Q: What does r²SCAN+rVV10 give for CuBa2Si (R3m)?
A: The volume of the unit cell (hexagonal axes, 12 atoms) is 433.0 Å³.

Task: estimate the r2SCAN result for Y2AsTe (R-3m).
Answer: volume of the unit cell (hexagonal axes) 323.7 Å³ and number of formula units Z 3

Q: What does BEEF-vdW give for CsPbIBr2 (Cmc21)?
A: The volume of the unit cell (20 atoms) is 897.7 Å³.

Q: What does r2SCAN give for Ge6SiO8 (F-43m)?
A: The volume of the unit cell is 964.0 Å³ and the number of formula units Z is 4.

Q: What does r2SCAN give for Ca3SeO6 (R-3)?
A: The volume of the unit cell (hexagonal axes, 60 atoms) is 786.6 Å³.

Q: What does PBEsol give for Al2Sc5InN8 (I-4m2)?
A: The volume of the unit cell is 427.8 Å³ and the number of formula units Z is 2.

Q: What does PBE give for InCuP2S6 (Cc)?
A: The volume of the unit cell (40 atoms) is 988.0 Å³.

Task: estimate the SOGGA result for Pd2GdSi3 (P6/mmm).
Answer: volume of the unit cell (Z = 1) 95.76 Å³